Calculated properties

We ran PET-OMat-S (machine-learned potential) on Pd6Si2Ge in No. 174 and found that its unit cell volume (Z = 1) is 132.6 Å³.

When Hf5Al3N in No. 193 is calculated with r2SCAN, the unit cell volume (18 atoms) is 317.3 Å³.

When Cd2HgSe3 in No. 156 is calculated with PBEsol, the unit cell volume (Z = 2) is 340.5 Å³.

When cubic K2SnCl6 is calculated with LDA, the unit cell volume is 900.6 Å³ and the number of formula units Z is 4.

We ran HSE06 on YHfP2 in No. 166 and found that its unit cell volume (hexagonal axes) is 238.9 Å³ and its number of atoms in the cell is 12.

When NaAcS2 in No. 141 is calculated with r²SCAN+rVV10, the unit cell volume is 435.8 Å³ and the number of atoms in the cell is 16.

We ran PBEsol on SrGa2O4 in Fd-3m and found that its unit cell volume (56 atoms) is 702.9 Å³.

We ran MACE-MPA-0 (machine-learned potential) on ScAgCu2F8 in No. 82 and found that its unit cell volume is 310.8 Å³ and its number of formula units Z is 2.

When MgCu2SiSeTe3 in Cm is calculated with PBEsol, the unit cell volume (Z = 2) is 410.9 Å³.

When Ti2Au2AlIn in No. 38 is calculated with SG4, the unit cell volume is 204.3 Å³, the number of formula units Z is 2 and the volume per atom is 17.02 Å³.

When Sr3Al3Ge2TaO14 in No. 150 is calculated with SevenNet-0+D3(BJ) (machine-learned potential), the unit cell volume (23 atoms) is 305.5 Å³.

When GeSi13 in R3 is calculated with SCAN, the unit cell volume (hexagonal axes, Z = 3) is 846.7 Å³.

We ran r²SCAN+rVV10 on Sc5Ga2Sb in No. 140 and found that its unit cell volume (32 atoms) is 680.3 Å³ and its volume per atom is 21.26 Å³.

When Ge5Si in P3m1 is calculated with GFN1-xTB (tight binding), the unit cell volume is 143.7 Å³ and the number of atoms in the cell is 6.

When ScRhGe in No. 189 is calculated with SevenNet-l3i5 (machine-learned potential), the unit cell volume is 150.7 Å³ and the number of atoms in the cell is 9.

When Ba4TeSI2 in Cmmm is calculated with r2SCAN, the unit cell volume (16 atoms) is 638.1 Å³.